scandium manganese palladium germanide Sc3Mn2PdGe3 in Amm2
functional: r2SCAN meta-GGA
Drude plasma energy ħΩ_p: 1.39 eV
RMS Fermi velocity: 1.91 ×10⁵ m/s
product of resistivity and mean free path: 51.3 ×10⁻¹⁶ Ω m²
lowest free-carrier plasma energy: 0.74 eV
maximum plasma energy ħω_p: 2.13 eV
best-axis ρλ: 22.3 ×10⁻¹⁶ Ω m²

Sn2PbSi5 in P-42m, on the lattice of Sn2GeSi5
functional: HSE06 hybrid DFT
lowest ω_opt(Γ) (< 0 if imaginary): 49.15 cm^-1

lanthanum yttrium oxide LaY3O6 in Ia-3, conduction-band electrons
functional: HSE06 + spin-orbit coupling
peak thermoelectric power factor per relaxation time at 300 K: 3.2 ×10¹⁰ W/(m K² s)
peak thermoelectric power factor per relaxation time at 600 K: 9.1 ×10¹⁰ W/(m K² s)
peak thermoelectric power factor per relaxation time at 900 K: 15 ×10¹⁰ W/(m K² s)

bismuth copper uranium sulfide Bi2CuUS6 in R3
functional: r2SCAN+rVV10
energy above the convex hull: 83 meV atom⁻¹
atomization energy per atom: 4.13 eV atom⁻¹
ρ: 6.09 g/cc
formation energy E_f calculated with spin–orbit coupling (SOC): -0.699 eV atom⁻¹

HfTi3MoS10 in P3m1
functional: rev-vdW-DF2
electronic DOS in a window of about ±0.4 eV centered on the Fermi energy: 0.310 states/eV per atom

CsO8Se3Y in P-1
functional: r2SCAN meta-GGA
electron effective mass at 19° from the b axis: 0.83 m_e
electron effective mass m* along a direction tilted 19° from the reciprocal axis a*: 5.8 m_e
electron mass 16° off the ab-plane normal: 11 m_e

manganese gallium tungsten oxide MnGa2WO8 in Cmmm
functional: HSE06 hybrid DFT
magnitude of the largest Mn magnetic moment within atomic spheres: 2.61 μB

Ba2Ag4Ga3Al in P-4m2
functional: r2SCAN meta-GGA
volume-specific absorption cross-section σ_abs/V of a small sphere in H₂O (400–700 nm): 29 μm²/μm³
volume-specific absorption cross-section σ_abs/V of a small sphere in H₂O (700–1350 nm): 4.7 μm²/μm³

La2SnO2 in I4/mmm
functional: r2SCAN meta-GGA
Vzz at the La nucleus: 3.68 ×10²¹ V/m²
η of the EFG at La: 0.00
magnitude of the La quadrupole coupling constant: 18.3 MHz
frequency of the uppermost La NQR line: 3.93 MHz
Vzz at the Sn nucleus: -43.7 ×10²¹ V/m²
η of the EFG at Sn: 0.00

magnesium selenide MgSe2 in C2/m
functional: DFT (PBEsol)
lowest ω_opt(Γ) (< 0 if imaginary): 105.3 cm^-1

CdCu2GeS3Te in Cm, at 300 K
functional: r2SCAN meta-GGA
lattice component of thermal conductivity (κl): 3.6 W/(m K)
isotopically pure κph: 3.6 W/(m K)
phonon thermal conductivity for a grain size of 100 nm: 1.8 W/(m K)
thermal diffusivity α (lattice only): 2.0 mm²/s
isochoric heat capacity Cv: 1.77 MJ/(m³ K)
anharmonic phonon linewidth as a percentage of phonon frequency (weighted by heat capacity): 2.8

KZnAs in P-6m2
functional: r2SCAN+rVV10
hole eff. mass (ab plane): 0.28 m_e
c-axis hole effective mass: 7.5 m_e

tin indium oxide Sn3InO in Pm-3m, -1% biaxial strain in the (001) plane
functional: SevenNet-l3i5 (machine-learned potential)
lowest ω_opt(Γ) (< 0 if imaginary): -285.5 cm^-1

pentahydroborite (CaB2O(OH)6·2H2O), conduction-band electrons
functional: HSE06 + spin-orbit coupling
absolute Seebeck coefficient S(T = 600 K) at doping level N = 1e+18 cm⁻³: -508 uV/K
absolute Seebeck coefficient S(T = 600 K) at doping level N = 1e+19 cm⁻³: -312 uV/K
absolute Seebeck coefficient S(T = 600 K) at doping level N = 1e+20 cm⁻³: -134 uV/K

MgPb4S2Se3 in R-3m
functional: optB88-vdW
CBM effective mass: 0.24 m_e

rubidium sodium iridium oxide Rb2Na2IrO4 in P2_1/c
functional: r2SCAN meta-GGA
effective electron mass at 3° to the c direction: 25 m_e

C4H6O6Zn in P2_1/c, holes
functional: r2SCAN + spin-orbit coupling
absolute Seebeck coefficient S(T = 900 K) at doping level N = 1e+18 cm⁻³: 864 uV/K
absolute Seebeck coefficient S(T = 900 K) at doping level N = 1e+19 cm⁻³: 665 uV/K
absolute Seebeck coefficient S(T = 900 K) at doping level N = 1e+20 cm⁻³: 466 uV/K
absolute Seebeck coefficient S(T = 900 K) at doping level N = 1e+21 cm⁻³: 266 uV/K

scandium palladium selenide Sc3PdSe in Cmcm
functional: r2SCAN meta-GGA
ε1 at 633 nm: -1.2
imaginary relative permittivity (2nk) at 633 nm: 8.9

Ti2NbAl9 in C2/m
functional: r2SCAN meta-GGA
electronic DOS in a window of about ±0.4 eV centered on the Fermi energy: 0.333 states/eV per atom

K-Na-Mg-Bi compound KNaMg2Bi2 in P4mm, neutral Mg antisite on the Na site, 24-atom cell, from the pure elements
functional: TPSS
remark: doubtful: it includes the strain energy of another functional's geometry
defect formation energy: 1.24 eV

Ga2Mg2S3Te2 in P-3m1
functional: r2SCAN+rVV10
remark: without LO-TO splitting
maximum zone-center phonon frequency (no LO-TO splitting): 445 cm^-1

Cu-Ag compound Cu5Ag in Cmmm
functional: r2SCAN meta-GGA
nearest-neighbour Cu–Cu distance: 2.51 Å
shortest Cu–Ag bond length: 2.61 Å

RbB6 in Pm-3m
functional: r2SCAN meta-GGA
interband imaginary permittivity ε″ at 0.5 eV: 8.4
interband imaginary permittivity ε″ at 0.75 eV: 18
interband imaginary permittivity ε″ at 1 eV: 6.0
interband imaginary permittivity ε″ at 1.25 eV: 2.6
interband imaginary permittivity ε″ at 1.5 eV: 0.92
interband imaginary permittivity ε″ at 2 eV: 0.10

Ba2CaO8P2 in C2/m
functional: r2SCAN meta-GGA
number of electrons in occupied 5p states per Ba atom: 5.9
occupied Ba 5p band center relative to the valence band maximum: -10.10 eV
number of electrons in occupied 3p states per P atom: 1.0
occupied P 3p band center relative to the valence band maximum: -4.48 eV
number of electrons in occupied 2p states per O atom: 5.2
occupied O 2p band center relative to the valence band maximum: -2.20 eV

thallium actinium scandium telluride Tl2AcScTe4 in P2/m
functional: r2SCAN+rVV10
energy separation between the two highest valence bands: 0.87 eV

potassium cadmium fluoride K2Cd2F7 in Cmmm
functional: HSE06 hybrid DFT
computed Eg: 0.00 eV

cesium cobalt bromide Cs3CoBr5 in I4/mcm, (110) facet, outermost layer Cs2Br2, subsurface Cs, from the bulk band edges
functional: r2SCAN+U+rVV10
surface ionisation energy: 6.11 eV

Ca2Te3O8 in C2/c
functional: r2SCAN meta-GGA
Vzz at the Ca nucleus: 1.56 ×10²¹ V/m²
η of the EFG at Ca: 0.99
magnitude of the Ca quadrupole coupling constant: 1.54 MHz
frequency of the uppermost Ca NQR line: 0.295 MHz

zirconium fluoride (ZrF4) in C2/c
functional: r2SCAN meta-GGA
r2SCAN gap without SOC: 5.47 eV

AcAsAuH in P3m1
functional: r2SCAN meta-GGA
Vzz at the H nucleus: 0.185 ×10²¹ V/m²
η of the EFG at H: 0.00
magnitude of the H quadrupole coupling constant: 0.013 MHz
frequency of the uppermost H NQR line: 0.010 MHz

Ba-Mg-In-Al compound Ba2Mg4In3Al in P-4m2
functional: r2SCAN meta-GGA
interband imaginary permittivity ε″ at 3 eV: 13
interband imaginary permittivity ε″ at 5 eV: 3.1

Nd-Au-Sn compound NdAuSn in P6_3/mmc
functional: r2SCAN meta-GGA
average Bader charge of Nd: 1.61 e
average Bader charge of Au: -1.19 e
average Bader charge of Sn: -0.42 e